Calculated properties

tetragonal Zr₃O₄Te₂ in No. 139; r2SCAN; total spin moment per formula unit 0.00 μB
MnCo2Ni8 in C2/m; vdW-DF-cx; net moment per formula unit 11.28 μB
tetragonal RbLi₂CuS₂ in No. 139; r²SCAN+rVV10; magnetic moment 0.00 μB per formula unit
tetragonal Lu₂MgSe₄ in No. 119; r²SCAN+rVV10; magnetic moment 0.00 μB per formula unit
Li2ScTiO4 in Imm2; r²SCAN+U; total magnetic moment per formula unit 0.00 μB
trigonal Ti₂Ta₄CN₅ in No. 156; TM (remark: another spin order may be lower); total moment μ_tot 1.44 μB per formula unit
tetragonal KGdMo₂O₆ in No. 123; r2SCAN (remark: another spin order may be lower); net moment 6.89 μB/formula unit
tetragonal Mn₂GaGe in No. 107; r²SCAN+rVV10; total spin moment 6.62 μB per formula unit
CrIr2Rh in P4/mmm; revTPSS (remark: another spin order may be lower); net moment 1.29 μB/formula unit
rhombohedral LuHBr in No. 166; r²SCAN+rVV10; total spin moment 0.00 μB/formula unit
CeHfO4 in I41/a; r2SCAN; magnetic moment per formula unit 0.00 μB
Co2NiIn7 in I4/mmm; r2SCAN; magnetic moment 0.00 μB per formula unit
tetragonal ScTi₂Co₂ in No. 139; r2SCAN; net moment 0.00 μB/formula unit
rhombohedral Hf₂Mn₃Ir in No. 166; AM05 (remark: not the ground state); total magnetic moment 5.54 μB per formula unit
monoclinic BaCr₂Te₄ in No. 11; r2SCAN (remark: the magnetic order is undecided); magnetic moment 0.00 μB/formula unit
trigonal CsMo(SO₄)₂ in No. 147; r²SCAN+U; net magnetic moment 3.0 μB per formula unit